Simulation summary

With PBEsol+DMFT, we obtain for the (100) surface of ScRuCoP2 (I-4m2) (3.8 Å film) a calculated band gap of 0.00 eV.
With HSE, we obtain for Ca4YbO(BO3)3 (Cm) a calculated band gap of 4.68 eV.
Calculations on Mn5PtPdNi3 (Amm2) with HSE yield a calculated band gap of 0.00 eV.
With HSE, we obtain for Al2MoO4(SeO3)2 (Pnma) a calculated band gap of 5.00 eV.
With M05, we obtain for Sr2CaSe3 (P-3m1) a calculated band gap of 4.17 eV.
With TASK, we obtain for Na2InAlSe2S2 (C2) a calculated band gap of 4.06 eV.
Calculations on M'-LuTaO4 (P2/c) with G0W0 with spin-orbit coupling yield a calculated band gap of 6.26 eV.
With LDA+SOC, we obtain for beryllium telluride (F-43m) (+0.5% uniaxial strain along [001]) a calculated band gap of 1.56 eV. Experiment gives unstrained BeTe (zinc blende, F-43m) a band gap of 2.8 eV (300 K, indirect, optical reflection).
With mBEEF, we obtain for Sc2InAlN4 (Cm) a calculated band gap of 1.82 eV.
With HSE, we obtain for CsBiCuF6 (P1) a calculated band gap of 4.91 eV.
With HSE, we obtain for BI3 (P63/m) a calculated band gap of 3.53 eV.
Calculations on Y2ScGaN4 (010) (C2/m) (8.1 Å film) with HSE yield a calculated band gap of 1.87 eV.
With PBEsol+DMFT, we obtain for Co2AuSn4 (R-3m) (at 2.5 GPa) a calculated band gap of 0.00 eV.
With GGA-PBEsol, we obtain for Ti4PtGa (I422) (on the lattice of Zr4PtGa) a calculated band gap of 0.00 eV.
With HSE, we obtain for Sc2CHF (P3m1) a calculated band gap of 1.96 eV.
With DD-PBE0, we obtain for Ta3NbO10 (Cm) (at 4 GPa) a calculated band gap of 3.44 eV.
With r2SCAN+rVV10, we obtain for Cd2Zr3O8 (C2/m) (-2.4% uniaxial strain along [001], other dimensions held) a calculated band gap of 3.88 eV.
With r2SCAN+rVV10, we obtain for KAuNpSe3 (Cmcm) a calculated band gap of 0.74 eV.
Calculations on IrPd2Zn5 (100) (I4/mmm) (9.7 Å film) with HSE yield a calculated band gap of 0.00 eV.
With G0W0 from r2SCAN, we obtain for Mg2GeSe4 (Pnma) (on the r2SCAN structure) a calculated band gap of 3.03 eV. As measured, it has a band gap of 2.02 eV (orthorhombic, single crystal).
Calculations on In2Ga2STe5 (Cm) (+1.5% biaxial strain in the (100) plane) with HSE yield a calculated band gap of 0.70 eV.
Calculations on ZrSnPtS6 (P3m1) (+1.5% shear strain between [11-20] and [1-100]) with DD-RSH-CAM yield a calculated band gap of 1.30 eV.
With r²SCAN, we obtain for TlSbO2 (C2/c) a calculated band gap of 1.70 eV.
Calculations on K3Cr2P3S12 (P21/c) with B3LYP (remark: it relaxed far from the starting structure) yield a calculated band gap of 3.32 eV.
Calculations on Ag7Zn3 (C2/m) (-3% biaxial strain in the (001) plane, other dimensions held) with HSE yield a calculated band gap of 0.00 eV.
With r²SCAN, we obtain for Ba8Sr2Au (C2/m) a calculated band gap of 0.00 eV.
Calculations on CrSeS (R3m) with HSE yield a calculated band gap of 0.00 eV.
Calculations on Na2HgZnBr4 (I-42m) with r²SCAN yield a calculated band gap of 3.31 eV.
With HSE, we obtain for Cd5Se4S (P3m1) a calculated band gap of 1.55 eV.
Calculations on BaYF5 (P4/mmm) (-2.25% biaxial strain in the (001) plane) with HISS yield a calculated band gap of 9.61 eV.
With HSE06+D3(BJ), we obtain for alpha-SnO (P4/nmm) (+2.4% shear strain between [001] and [110]) a calculated band gap of 0.33 eV. Experiment gives unstrained SnO (P4/nmm) a band gap of 0.7 eV (indirect, approximate).
Calculations on Hf3NbC2Si2 (P3m1) (+3% uniaxial strain along [1-100]) with TM yield a calculated band gap of 0.00 eV.